Calculated properties

1. MgZn2In2Se6 (P1), -1% biaxial strain in the (100) plane: r²SCAN min. optical phonon freq. at Γ (imag. as negative) 46.02 cm-1
2. AuLaSe<sub>2</sub> (Pnnm, No. 58): r²SCAN min. optical phonon freq. at Γ (imag. as negative) 20.35 cm-1
3. NbV<sub>4</sub>W (F-43m, No. 216), on the lattice of MnWV4: r²SCAN min. optical phonon freq. at Γ (imag. as negative) 179.7 cm-1
4. Sn4SiGe5 (Cm): r²SCAN min. optical phonon freq. at Γ (imag. as negative) 52.63 cm-1
5. CdS (P6<sub>3</sub>mc, No. 186): r²SCAN min. optical phonon freq. at Γ (imag. as negative) 10.62 cm-1
6. Bi<sub>2</sub>La<sub>3</sub>Se (Immm, No. 71): GGA-PBEsol min. optical phonon freq. at Γ (imag. as negative) 49.44 cm-1
7. AlPbP (R3m): SevenNet-0 (machine-learned potential) min. optical phonon freq. at Γ (imag. as negative) 29.83 cm-1
8. Ge<sub>2</sub>NiSeTe<sub>2</sub> (I4/mmm, No. 139): PET-OMat-S (machine-learned potential) (remark: not the ground state) min. optical phonon freq. at Γ (imag. as negative) -104.1 cm-1
9. CdCu<sub>2</sub>S<sub>2</sub>SnTe<sub>2</sub> (Fmm2, No. 42), at 2 GPa: GGA-PBEsol min. optical phonon freq. at Γ (imag. as negative) 38.14 cm-1
10. Cd<sub>4</sub>Se<sub>5</sub>TeZn<sub>2</sub> (P3m1, No. 156), at 1.5 GPa: Stillinger-Weber (force field) min. optical phonon freq. at Γ (imag. as negative) 31.86 cm-1
11. MgZn8 (I4/mmm): GGA-PBEsol min. optical phonon freq. at Γ (imag. as negative) 65.92 cm-1
12. COTi<sub>2</sub> (R3m, No. 160): PET-OMAD-S (machine-learned potential) min. optical phonon freq. at Γ (imag. as negative) 253.6 cm-1
13. B<sub>3</sub>LiN<sub>6</sub>Sr<sub>4</sub> (Im-3m, No. 229): GGA-PBEsol min. optical phonon freq. at Γ (imag. as negative) 51.65 cm-1
14. Ag<sub>2</sub>Pd<sub>3</sub>PtS<sub>6</sub> (P-3m1, No. 164), at 8 GPa: r²SCAN min. optical phonon freq. at Γ (imag. as negative) 73.40 cm-1
15. wurtzite MgTe (P63mc), +4.5% shear strain between [11-20] and [1-100]: AM05 min. optical phonon freq. at Γ (imag. as negative) 37.54 cm-1, relative permittivity ε<sub>r</sub> (electronic contribution, averaged over directions) 5.474, zero-frequency electronic refractive index (directional average) 2.340
16. CsF<sub>5</sub>GaRb (Pmmm, No. 47): r²SCAN min. optical phonon freq. at Γ (imag. as negative) 53.91 cm-1, relative permittivity ε<sub>r</sub> (electronic contribution, averaged over directions) 1.992, zero-frequency electronic refractive index (directional average) 1.411
17. As<sub>2</sub>BiCsZn<sub>4</sub> (P4/mmm, No. 123), +2% uniaxial strain along [001], other dimensions held: HISS min. optical phonon freq. at Γ (imag. as negative) -25.67 cm-1
18. TaAu (P4/mmm), on the lattice of TaPt: LDA min. optical phonon freq. at Γ (imag. as negative) 127.3 cm-1
19. SrPbF6 (P312): PET-MAD-S 1.6 (machine-learned potential) min. optical phonon freq. at Γ (imag. as negative) 65.51 cm-1
20. Cu3Ir (I4/mmm): PET-MAD-S 1.6 (machine-learned potential) min. optical phonon freq. at Γ (imag. as negative) 140.0 cm-1
21. rutile VO2 (P42/mnm), +2% uniaxial strain along [110]: PET-OMat-S (machine-learned potential) min. optical phonon freq. at Γ (imag. as negative) 149.8 cm-1
22. NZr<sub>2</sub> (I4<sub>1</sub>/amd, No. 141), +4.5% biaxial strain in the (001) plane: HSE min. optical phonon freq. at Γ (imag. as negative) 162.9 cm-1
23. SO2 (P212121), +1.5% shear strain between [001] and [010]: HSE06+D3 min. optical phonon freq. at Γ (imag. as negative) 48.36 cm-1
24. Ti3Pt4 (I4/mmm), on the lattice of Ti3Cu4: r²SCAN min. optical phonon freq. at Γ (imag. as negative) 80.07 cm-1
25. chalcopyrite BeN<sub>2</sub>Si (I-42d, No. 122), -1% biaxial strain in the (110) plane: r²SCAN min. optical phonon freq. at Γ (imag. as negative) 458.9 cm-1, lattice thermal conductivity at room temperature, averaged over x, y and z 187.8 W/m-K, phonon thermal conductivity perpendicular to the c-axis at room temperature 176.9 W/m-K, c-axis lattice thermal conductivity at room temperature 209.6 W/m-K, directionally averaged lattice thermal conductivity at room temperature without isotope scattering 197.2 W/m-K
26. NiO<sub>2</sub> (P6<sub>3</sub>mc, No. 186), -1.5% biaxial strain in the (0001) plane: HSE06+D3 min. optical phonon freq. at Γ (imag. as negative) 19.38 cm-1
27. Cu<sub>4</sub>NbPt (F-43m, No. 216), +1.6% biaxial strain in the (110) plane, other dimensions held: MACE-MPA-0 (machine-learned potential) min. optical phonon freq. at Γ (imag. as negative) 77.57 cm-1
28. CaV2O6 (C2/m), -3% biaxial strain in the (001) plane: GGA-PBEsol min. optical phonon freq. at Γ (imag. as negative) 106.1 cm-1, relative permittivity ε<sub>r</sub> (electronic contribution, averaged over directions) 3.945, zero-frequency electronic refractive index (directional average) 1.986
29. MgNb2Ru3 (P4/mmm): HSE min. optical phonon freq. at Γ (imag. as negative) 100.2 cm-1
30. Fr2AsCl5 (I4mm), +1.5% biaxial strain in the (001) plane: GGA-PBEsol min. optical phonon freq. at Γ (imag. as negative) 27.26 cm-1, relative permittivity ε<sub>r</sub> (electronic contribution, averaged over directions) 2.963, zero-frequency electronic refractive index (directional average) 1.722, birefringence n<sub>∥</sub> − n<sub>⊥</sub> relative to the optic axis -0.127
31. Cd3In2GaP3Se3 (Cm), -0.8% biaxial strain in the (010) plane: r²SCAN min. optical phonon freq. at Γ (imag. as negative) 43.94 cm-1
32. Bi<sub>4</sub>MgO<sub>8</sub> (P-1, No. 2): HSE min. optical phonon freq. at Γ (imag. as negative) 27.33 cm-1